r²SCAN predicts that Cr1 O6 Rh1 Sn1 (P42nm, no. 102) has a local magnetic moment on Cr of 1.86 Bohr magnetons and a local magnetic moment on Rh of -0.52 Bohr magnetons. r²SCAN+rVV10 predicts that C18H18Br2N2O2 (P-1, no. 2) has an E_hull of 215 meV/atom, a crystal binding energy relative to isolated atoms of 4.89 eV/atom and a ρ of 1.81 g/cc. r²SCAN+rVV10 gives GaS monolayer supported on TaN(100) (remark: the sheet didn't stay whole) an unrelaxed work of separation W_sep of 2.028 J/m^2, a vertical separation dz at the interface of 2.554 Å, a contact work function of 3.096 eV and a sheet-induced vacuum level shift of 1.177 eV. r²SCAN+rVV10 gives Cl6 Hg1 Pu1 Rb2 (P-1, no. 2) a computed energy gap of 0.49 eV. r²SCAN gives O12 Rh2 Se4 Sr1 (P2/m, no. 10) a highest polar LO phonon frequency of 829 cm-1. r²SCAN predicts that O12 Pu4 Rb1 (C2/m, no. 12) has an electron m* at 15° relative to the a axis of 1.4 m0, a conduction-band effective mass at 15° from the normal to the (001) plane of 2.9 m0 and an electron effective mass along the b axis of 4.5 m0. DD-RSH-CAM gives N on O's site in BaZn2(AsO4)2 (P21/c) (site 4e at 0.24 0.08 0.82) an E(1+/0) - E_VBM of 2.75 eV, an E_CBM - E(1+/0) of 5.11 eV, an E(0/1-) - E_VBM of 4.90 eV and an E_CBM - E(0/1-) of 2.95 eV. HSE predicts that B1 Se3 Tl3 (P63/m, no. 176) has a total magnetic moment per atom of 0.00 μB/atom. r²SCAN+rVV10 predicts that As2 Ba6 N1 P1 (P21/c, no. 14) has a P 3p electron count per atom (filled states) of 4.8, an occupied P 3p band center relative to the valence band maximum of -0.84 eV, a N 2p electron count per atom (filled states) of 4.8 and an occupied N 2p band center relative to the valence band maximum of -0.80 eV. r²SCAN predicts that Cd1 Ge1 Rb2 (Cmcm, no. 63) has a me* of 0.54 m0. r²SCAN gives Ba1 N6 (P21/m, no. 11) a largest phonon frequency in the Brillouin zone of 2240 cm-1, a frequency of the uppermost LO branch as q → 0 of 2240 cm-1, an arithmetic mean of the phonon frequencies of 549 cm-1, a Debye temperature θD from the average phonon frequency of 1054 K, a max. phononic bandgap width of 713 cm-1 and a zero-point vibrational energy of 102.2 meV/atom. r²SCAN predicts that C15 EuIr2 has a rigidity modulus of 68.1 GPa, a Young's modulus of 182 GPa, a Poisson coefficient of 0.33, a ρ of 16.1 g/cc, a bulk modulus B of 183 GPa and an elastic anisotropy index Aᵁ of 0.10.